Calculated properties

r²SCAN's bands and phonons, by Fröhlich's formula run on zinc blende BP (No. 216) finished: larger of the electron and hole Fröhlich coupling constants, using r2SCAN phonons = 0.0